DFT results

- La2Pt4NiGa3 (P-4m2), neutral Ga vacancy (5-fold site), 30-atom cell, from the pure elements: r2SCAN meta-GGA defect formation energy 2.09 eV
- MoVO2 (Pc, #7), neutral Mo vacancy, molybdenum chemical potential at its upper limit: r2SCAN+U defect formation energy 0.94 eV
- GeTe (R-3m, #166), neutral Te vacancy, tellurium chemical potential at its upper limit: r2SCAN+rVV10 defect formation energy 2.13 eV
- Bi4Ga4CdS (Cm, #8), neutral Li interstitial, 30-atom simulation cell, with respect to the elemental phases: DFT (PBEsol) defect formation energy -0.63 eV
- full-Heusler FeCo2Ge, neutral Co vacancy, cobalt chemical potential at its upper limit: r2SCAN meta-GGA defect formation energy 0.74 eV
- Zr3GeO8 (P-43m), neutral O vacancy, O-rich: r2SCAN meta-GGA defect formation energy 4.58 eV
- Ba2ScHfO6 (Fm-3m), neutral Sc-on-Ba antisite, 30-atom cell, from the pure elements: DFT (PBEsol) defect formation energy -1.69 eV
- Ni4MoTiSi9 (Cm, #8), neutral Ni self-interstitial, 45-atom simulation cell, with respect to the elemental phases: DFT (PBEsol) defect formation energy -0.75 eV
- BiCuPd14 (Amm2, #38), neutral Pd vacancy (site 5 of 7), 32-atom simulation cell, with respect to the elemental phases: BEEF-vdW (remark: doubtful: it includes the strain energy of another functional's geometry) defect formation energy 0.99 eV
- FeBaS2O8 (P-3, #147), neutral O vacancy (3-fold site), 36-atom simulation cell, with respect to the elemental phases: r2SCAN+rVV10 (remark: doubtful: it includes the strain energy of another functional's geometry) defect formation energy 2.88 eV
- Zn4Se3Te (Amm2), neutral Zn vacancy (next to 4 Se), 32-atom cell, from the pure elements: r2SCAN meta-GGA defect formation energy 3.27 eV
- Al2YbGe2 (P-3m1, #164), neutral Al-on-Yb antisite, 30-atom simulation cell, with respect to the elemental phases: PET-OMat-S (machine-learned potential) (remark: doubtful: it relaxed to a cell whose proportions differ from the given one's by over 8%) defect formation energy 2.26 eV